Simulation summary

Calculations on LaFeNiSi2 (space group I-4m2, No. 119) with r²SCAN yield a largest on-site spin moment (sphere-integrated) of 2.25 μB.

With r²SCAN, we obtain for La2MnPt4Sn3 (space group P-4m2, No. 115) a largest on-site spin moment (sphere-integrated) of 4.11 μB.

Calculations on K2MnSe2 (space group Ibam, No. 72) with r²SCAN+rVV10 yield a largest on-site spin moment (sphere-integrated) of 4.16 μB.

Calculations on La7Ga3 (space group P63mc) with r²SCAN yield a largest on-site spin moment (sphere-integrated) of 0.28 μB, an average spin splitting in the highest 1 eV of occupied states of 0.013 eV, an avg. spin splitting (CBM to CBM + 1 eV) of 0.013 eV, a maximum spin polarisation of the current of 0.0 % and an altermagnetic stabilisation energy, min E_other − min E_AM of 15 meV per magnetic atom.

With r²SCAN, we obtain for Sc3Mn2Ge3 (space group P63/mcm) a largest on-site spin moment (sphere-integrated) of 3.81 μB and an altermagnetic stabilisation energy, min E_other − min E_AM of -86 meV per magnetic atom.

Calculations on Nb2O2F3 (space group C2/c, No. 15) with r²SCAN yield a largest on-site spin moment (sphere-integrated) of 0.21 μB.

With r²SCAN, we obtain for CsNa2TcO4 (space group I-42m, No. 121) a largest on-site spin moment (sphere-integrated) of 0.92 μB.

With r²SCAN, we obtain for MgMnB4 (space group P6/mmm) a largest on-site spin moment (sphere-integrated) of 3.12 μB.

With r²SCAN, we obtain for URuGa5 (space group P4/mmm, No. 123) a largest on-site spin moment (sphere-integrated) of 2.23 μB.

With r²SCAN, we obtain for La3YGe2 (space group Immm) a largest on-site spin moment (sphere-integrated) of 0.20 μB.

With r²SCAN+U+rVV10, we obtain for K2AgCuBr5 (space group Cmc2_1, No. 36) a largest on-site spin moment (sphere-integrated) of 0.30 μB and an altermagnetic stabilisation energy, min E_other − min E_AM of -4.3 meV per magnetic atom.

With r²SCAN, we obtain for Ti2VGe (space group P4/mmm, No. 123) a largest on-site spin moment (sphere-integrated) of 1.48 μB.